* monoclinic NiCu₃ [C2/m], neutral vacant Cu site (Va_{Cu}) (site 3 of 3), 32-atom host supercell, Cu-rich regime: r²SCAN ΔE_f 1.4 eV
* tetragonal Ta₂ReB₂ [P4/mbm]: Ziman's formula (on r²SCAN's electron-phonon coupling, with PBEsol's spin-orbit correction) (1/ρ)(dρ/dT) of the phonon-limited resistivity at 300 K in r2SCAN with any SOC correction 0.408 % per K
* monoclinic Cu₄FeGe₂S₇ [C2], S 2p core-level photoemission, reference: 2H-TaS2, in space group 194: r²SCAN core-electron binding energy (CEBE) measured from the VB top 162.24 eV, XPS chemical shift 1.43 eV, initial-state term of the binding energy shift ΔE_B 1.08 eV, screening contribution to the core-level shift 0.35 eV
* tetragonal Al₂SbP [I4̄2d], neutral vacant Sb site (Va_{Sb}), Sb-rich chemical potentials: r²SCAN+rVV10 ΔE_f 4.1 eV
* cubic Cd₄Be₃Si₃O₁₂Se [P4̄3n]: r²SCAN E_form -2.4 eV atom⁻¹
* triclinic Mg₃Mn₃O₄(BO₃)₂ [P1]: r²SCAN+U Pugh's ductility index (B/G) 2.21, compressional wave velocity 8.04 km/s, shear wave velocity 4.27 km/s, Debye sound velocity v_D 4.77 km/s, Debye characteristic temperature 665 K, minimum lattice thermal conductivity 2.0 W/m·K
* trigonal PbSmInBr₆ [P3̄1c]: HSE06 (remark: 4f levels left out) calculated bandgap energy 3.7 eV
* tetragonal CaPd₂SiAs [I4mm]: r²SCAN ħω_p 4.46 eV, rms Fermi velocity ⟨v_F²⟩^(1/2) 5.66 ×10⁵ m/s, interconnect figure of merit ρλ 14.3 ×10⁻¹⁶ Ω m², lowest Drude plasma frequency 3.83 eV, largest intraband plasma frequency 5.52 eV, best-axis ρλ 10.0 ×10⁻¹⁶ Ω m²